Computed values

Sr3Ga8 [Immm, orthorhombic] / DFT-r2SCAN / average interband ε₂ between 800 and 2500 nm 25
ordered Ta0.5Nb0.5W7 [Cmmm, orthorhombic] / DFT-r2SCAN / average interband ε₂ between 800 and 2500 nm 28
Ti6Ir5Cu [Cmmm, orthorhombic] / DFT-r2SCAN / average interband ε₂ between 800 and 2500 nm 36
ErFe2Si2 [I4/mmm, tetragonal] / DFT-r2SCAN / average interband ε₂ between 800 and 2500 nm 27
MgAu2ZnAl [P3m1, trigonal] / DFT-r2SCAN / average interband ε₂ between 800 and 2500 nm 13
Zr3RhPtAuZn3 [P-6] / DFT-r2SCAN / average interband ε₂ between 800 and 2500 nm 37
AcRu2B2 [Fddd, orthorhombic] / DFT-r2SCAN / average interband ε₂ between 800 and 2500 nm 27
Sc2VCo3 [R-3m, rhombohedral] / DFT-r2SCAN / average interband ε₂ between 800 and 2500 nm 36
YTi2Nb [P4/mmm, tetragonal] / DFT-r2SCAN / average interband ε₂ between 800 and 2500 nm 43
Y3CoAl3Si2 [P-62m, hexagonal] / DFT-r2SCAN / average interband ε₂ between 800 and 2500 nm 15
FeRhPt6 [P4/mmm, tetragonal] / DFT-r2SCAN / average interband ε₂ between 800 and 2500 nm 61
Y2InAl2 [Cmmm, orthorhombic] / DFT-r2SCAN / average interband ε₂ between 800 and 2500 nm 22